Computed values

[r2SCAN+U] MnCa3Sr4O8 [R-3m]: separation of the two highest valence bands in the VBM spin channel = 0.00 eV
[DFT-r2SCAN] OsMg2Na3O6 [C2/m]: separation of the two highest valence bands in the VBM spin channel = 0.13 eV
[r2SCAN+U] ScNiLa2O6 [P21/c]: separation of the two highest valence bands in the VBM spin channel = 0.00 eV
[r2SCAN+rVV10] Mn2Zr3Se8 [C2/m]: separation of the two highest valence bands in the VBM spin channel = 0.10 eV